First-principles data

cubic Pt3Al
functional: DFT (PBEsol)
unit cell volume: 57.94 Å³
number of atoms in the cell: 4
volume per atom: 14.49 Å³

hexagonal Al3TaN4 (P63/mmc, No. 194)
functional: DFT (r2SCAN)
cell volume V (16 atoms): 141.4 Å³

CdGeTeO6 (P312)
functional: DFT (PBEsol)
volume of the unit cell: 108.3 Å³
number of atoms in the cell: 9

cubic Ga3InN4 (P-43m, No. 215)
functional: WC
cell volume V: 98.88 Å³
number of formula units Z: 1
volume per atom: 12.36 Å³

cubic TlGeBr3
functional: HSEsol
volume of the unit cell: 157.6 Å³
number of atoms in the cell: 5

SiNH (Pca21)
functional: DFT (r2SCAN)
conventional cell volume (12 atoms): 142.1 Å³

rhombohedral CdY2PbO6 (R3, No. 146)
functional: DFT (LDA)
unit-cell volume (hexagonal axes, 30 atoms): 411.1 Å³
volume per atom: 13.70 Å³

Zn15PdO16 (Cm)
functional: r²SCANh
volume of the conventional unit cell: 762.2 Å³
number of atoms in the cell: 64

orthorhombic BaPt3Zn2 (Cmmm, No. 65)
functional: optB86b-vdW
volume of the unit cell (Z = 2): 229.3 Å³

monoclinic Pb7O4(BO3)Br3 (C2/c, No. 15)
functional: PBE+D3
unit cell volume: 3105 Å³
number of formula units Z: 8

CdZnSSe (Pmm2)
functional: PET-MAD-S 1.6 (machine-learned potential)
unit cell volume: 95.64 Å³
number of formula units Z: 1
volume per atom: 23.91 Å³

LuYIr6B4 (P6/mmm)
functional: DFT (PBEsol)
cell volume: 157.4 Å³
number of formula units Z: 1